First-principles data

r2SCAN gives hexagonal HfTi$_2$B$_6$ [P6/mmm] an intrinsic resistivity at 300 K of 6.7 uOhm cm.
r2SCAN predicts that Cu4AuZn8 [I4/mmm] has an orbital-resolved DOS at E$_F$ for Cu 3d (eV⁻¹ per Cu atom) of 0.047, an orbital-resolved DOS at E$_F$ for Au 5d (eV⁻¹ per Au atom) of 0.041 and an orbital-resolved DOS at E$_F$ for Zn 3d (eV⁻¹ per Zn atom) of 0.004.